Simulation summary

* Ag<sub>2</sub>MgLa in Amm2: r²SCAN reflectance at 450 nm 52 %, reflectance at 550 nm 57 %, reflectance at 633 nm 64 %, reflectance at 650 nm 65 %
* Ru<sub>2</sub>ThSiC in Cmcm: r²SCAN reflectance at 450 nm 51 %, reflectance at 550 nm 49 %, reflectance at 633 nm 49 %, reflectance at 650 nm 49 %
* LaRh2IrGa4 in R-3m: r²SCAN reflectance at 450 nm 45 %, reflectance at 550 nm 47 %, reflectance at 633 nm 46 %, reflectance at 650 nm 47 %
* VTiN in P2<sub>1</sub>/c: r²SCAN reflectance at 450 nm 53 %, reflectance at 550 nm 55 %, reflectance at 633 nm 54 %, reflectance at 650 nm 54 %
* ZnMg<sub>3</sub>Ba<sub>2</sub> in R-3m: r²SCAN reflectance at 450 nm 49 %, reflectance at 550 nm 63 %, reflectance at 633 nm 67 %, reflectance at 650 nm 68 %
* LaMgNi2Zn2 in P-3m1: r²SCAN reflectance at 450 nm 54 %, reflectance at 550 nm 62 %, reflectance at 633 nm 65 %, reflectance at 650 nm 65 %
* ZrNiIn in Pmma: r²SCAN reflectance at 450 nm 53 %, reflectance at 550 nm 54 %, reflectance at 633 nm 53 %, reflectance at 650 nm 53 %
* CuPd<sub>4</sub>Co in P4/mmm: r²SCAN reflectance at 450 nm 61 %, reflectance at 550 nm 69 %, reflectance at 633 nm 71 %, reflectance at 650 nm 72 %
* Zn<sub>2</sub>Pd<sub>3</sub>Ca in P6/mmm: r²SCAN reflectance at 450 nm 61 %, reflectance at 550 nm 64 %, reflectance at 633 nm 58 %, reflectance at 650 nm 58 %
* Au<sub>2</sub>SiTe<sub>4</sub> in I-42m: r2SCAN+rVV10 reflectance at 450 nm 28 %, reflectance at 550 nm 21 %, reflectance at 633 nm 24 %, reflectance at 650 nm 24 %
* RhNiLa<sub>2</sub> in P2<sub>1</sub>/m: r²SCAN reflectance at 450 nm 54 %, reflectance at 550 nm 58 %, reflectance at 633 nm 59 %, reflectance at 650 nm 58 %
* CuPd<sub>2</sub>Ca<sub>2</sub> in Immm: r²SCAN reflectance at 450 nm 46 %, reflectance at 550 nm 46 %, reflectance at 633 nm 50 %, reflectance at 650 nm 51 %